DFT results

compound; space group; system; method; remark; surface energy σ [J/m2]
CuMg2V2O8; P21/c; (001) surface, terminated by O (out of VO), with O, V (out of VO) and Mg beneath; DFT (r2SCAN); -; 1.0
Sr5Cu2O8; I4/mmm; (101) surface, terminated by a half-occupied layer of O, with 2 Sr beneath; DFT (r2SCAN); -; 0.9
chalcopyrite NaPN2; -; (110) surface; DFT (r2SCAN); -; 1.6
Ti2CoPd; P4/mmm; (100) surface, terminated by a half-occupied layer of Ti, with CoPd beneath; DFT (r2SCAN); -; 2.5
BaSn3S4; P21/m; (210) surface; r2SCAN+rVV10; -; 0.4
NaNi2CoO6; Cm; (001) surface, non-spin-polarized; r2SCAN+U+rVV10; may be polar; 1.1
AsTeSe2; P1; (-111) surface; r2SCAN+rVV10; -; 0.1
CdI2-type RhTe2; -; (0001) surface; r2SCAN+rVV10; -; 0.4
AcAlO3; Pm-3m; (210) surface; DFT (r2SCAN); -; 1.6
Zr2Ga; I4/mcm; (312) surface; DFT (r2SCAN); -; 1.9
Mg2La3Pt2AuIn; Amm2; (010) surface, thickness t = 19.7 Å; AM05; doubtful: it includes the strain energy of another functional's geometry; 1.3
K19BaO(CN2)8F3; C2; (001) surface; r2SCAN+rVV10; -; 0.3
Mo2Si; I4/mcm; (100) surface, Mo-terminated, with Si beneath; DFT (r2SCAN); -; 3.0
Nb6CoGa3; Amm2; (122) surface; DFT (r2SCAN); -; 2.2
Ni3W4S8Br6; P312; (2-1-14) surface; r2SCAN+rVV10; -; 0.8
KScSe2; R3m; (11-20) surface, thickness t = 13.8 Å; r2SCAN+SOC; doubtful: it includes the strain energy of another functional's geometry; 0.5
BiNiO(AsO4); P-1; (100) surface; r2SCAN+U; -; 0.5
AgCuGa4; P4/mmm; (101) surface, thickness t = 6.8 Å; MACE-MPA-0 (machine-learned potential); doubtful: the cells may differ in a second way, such as a distortion that only some of them made, so their differences needn't come from the stated change; 0.6
La3Ta2N6; I4/mmm; (102) surface; DFT (r2SCAN); -; 1.4
SmCo2In; Pmma; (001) surface, In-terminated, with Sm beneath; DFT (r2SCAN); -; 0.8
Y2ScCrS6; P21/c; (010) surface, ending in S over S and Y; DFT (r2SCAN); -; 0.9
LaMg2Ni9; R-3m; (01-18) surface; DFT (r2SCAN); -; 1.8
AgScTe2; R-3m; (10-14) surface; DFT (r2SCAN); -; 0.2
BiIn2Te4; P4/nnc; (110) surface, terminated by a half-occupied layer of Bi, with Te beneath; r2SCAN+rVV10; -; 0.3
SrBi2O4; C2/c; (22-1) surface; r2SCAN+U; -; 0.4
Sr3Ga2O6; I4/mmm; (001) surface; DFT (r2SCAN); -; 0.8
inverse perovskite Ba3SiO; -; (120) surface; r2SCAN+rVV10; perhaps lowered by a distortion; 0.7
ordered Hf1.5Zr0.5N; Pm; (11-1) surface; DFT (r2SCAN); -; 2.1
LuHf3Be4Ge3Si; P-6m2; (11-21) surface; DFT (r2SCAN); -; 1.9
Y2Co2O7; Fd-3m; (110) surface; DFT (r2SCAN); -; 1.3
Li3PrBi2; P-3m1; (0001) surface, terminated by a half-occupied layer of Li, with Li and Bi beneath; DFT (r2SCAN); -; 0.5
CsMoO2(NO3)3; C2; (10-1) surface, terminated by 2 O, with O (out of ON), ON, N (out of ON) and O beneath; DFT (r2SCAN); -; 0.1